Computed values

Calculations on BiIn4Sb3 (P-43m, No. 215) with CAM-B3LYP yield a conventional cell volume (8 atoms) of 282.4 Å³.
Calculations on CoPTe (Pca2_1, No. 29) with r2SCAN yield a conventional cell volume (12 atoms) of 199.8 Å³ and a volume per atom of 16.65 Å³.
Calculations on PbFe5 (P2/m, No. 10) with MACE-MPA-0 (machine-learned potential) yield a conventional cell volume of 82.42 Å³ and a number of atoms in the cell of 6.
With rVV10, we obtain for Ge2S3Se (Cm, No. 8) a conventional cell volume of 322.6 Å³, a number of formula units Z of 2 and a volume per atom of 26.88 Å³.
With r2SCAN, we obtain for TcK2F6 (P-3m1, No. 164) a conventional cell volume (Z = 1) of 130.6 Å³.
Calculations on ScSbO4 (Cmmm) with MACE-MPA-0 (machine-learned potential) yield a conventional cell volume (12 atoms) of 147.5 Å³ and a volume per atom of 12.29 Å³.
With SevenNet-l3i5 (machine-learned potential), we obtain for NiCo2Ti3Si3 (Amm2, No. 38) a conventional cell volume (18 atoms) of 234.9 Å³.
With r2SCAN, we obtain for In4SiS4 (Cc, No. 9) a conventional cell volume of 933.4 Å³, a number of formula units Z of 4 and a volume per atom of 25.93 Å³.